First-principles data

When a substitutional bromine impurity at the selenium site (BrSe) in K3NbSe4 in Pnma, no. 62 (crystallographic site 8d, x/a = 0.17, y/b = 0.57, z/c = 0.95) is calculated with r2SCAN+rVV10 with HSE06 band edges (remark: further charges may be stable), the transition level ε(+/0) measured from the VBM is 1.75 eV and the transition level ε(+/0) measured down from the CBM is 0.91 eV.
We ran DFT-HSE06 on a substitutional silicon impurity at the boron site (SiB) in YBS3O12 in C2/c, no. 15 and found that its transition level ε(+/-) measured from the VBM is 4.34 eV and its transition level ε(+/-) measured down from the CBM is 3.22 eV.
We ran DFT-HSE06 on a hydrogen interstitial defect (H_i) in monoclinic aluminum niobate and found that its transition level ε(+/0) measured from the VBM is 4.01 eV, its transition level ε(+/0) measured down from the CBM is 0.66 eV, its transition level ε(0/-) measured from the VBM is 4.33 eV and its transition level ε(0/-) measured down from the CBM is 0.34 eV.
We ran DD-RSH-CAM on Zn on N's site in wurtsalt ZnZrN2 in P3m1 (site 1c at 2/3 1/3 0.19) and found that its transition level ε(3+/2+) measured from the VBM is 2.71 eV, its transition level ε(3+/2+) measured down from the CBM is 0.68 eV, its transition level ε(-/2-) measured from the VBM is 2.89 eV, its transition level ε(-/2-) measured down from the CBM is 0.50 eV, its transition level ε(2-/3-) measured from the VBM is 3.16 eV and its transition level ε(2-/3-) measured down from the CBM is 0.23 eV.
When a substitutional copper impurity at the hafnium site (CuHf) in monoclinic hafnium oxide is calculated with r2SCAN with HSE06 band edges (remark: further charges may be stable), the transition level ε(2+/+) measured from the VBM is 0.51 eV, the transition level ε(2+/+) measured down from the CBM is 5.18 eV, the transition level ε(+/-) measured from the VBM is 0.80 eV and the transition level ε(+/-) measured down from the CBM is 4.89 eV.
We ran DFT-HSE06 on Sb on Sn's site in Ca5Sn2As6 in Pbam and found that its transition level ε(+/0) measured from the VBM is 0.63 eV and its transition level ε(+/0) measured down from the CBM is 0.17 eV.
When N on Se's site in CdZn4Se5 in R3m (site 3a at 0 0 0.64) is calculated with r2SCAN with HSE06 band edges (remark: further charges may be stable), the transition level ε(0/-) measured from the VBM is 0.49 eV and the transition level ε(0/-) measured down from the CBM is 1.42 eV.
We ran DD-RSH-CAM on a substitutional iron impurity at the lithium site (FeLi) in LiSi2N3 in Cmc21, no. 36 and found that its transition level ε(2+/+) measured from the VBM is 1.51 eV, its transition level ε(2+/+) measured down from the CBM is 6.14 eV, its transition level ε(+/0) measured from the VBM is 5.41 eV, its transition level ε(+/0) measured down from the CBM is 2.25 eV, its transition level ε(0/-) measured from the VBM is 6.52 eV and its transition level ε(0/-) measured down from the CBM is 1.14 eV.
We ran DFT-HSE06 on interstitial H in SrMg3SiN4 in I41/a and found that its transition level ε(+/-) measured from the VBM is 2.79 eV and its transition level ε(+/-) measured down from the CBM is 0.97 eV.
When a substitutional tin impurity at the arsenic site (SnAs) in CaGa2As2 in P63/mmc, no. 194 is calculated with r2SCAN with HSE06 band edges, the transition level ε(0/-) measured from the VBM is 0.01 eV and the transition level ε(0/-) measured down from the CBM is 0.47 eV.
When a substitutional gallium impurity at the zirconium site complexed with a substitutional chlorine impurity at the oxygen site (GaZr–ClO) in baddeleyite (zirconia) is calculated with DFT-HSE06 (remark: the host may rearrange around Cl_O–Ga_Zr(+4)), the transition level ε(4+/0) measured from the VBM is 0.76 eV and the transition level ε(4+/0) measured down from the CBM is 4.45 eV.
We ran r2SCAN with HSE06 band edges on a substitutional antimony impurity at the tin site (SbSn) in Cu2ZnSnSe3S in P1, no. 1 and found that its transition level ε(+/0) measured from the VBM is 0.55 eV and its transition level ε(+/0) measured down from the CBM is 0.36 eV.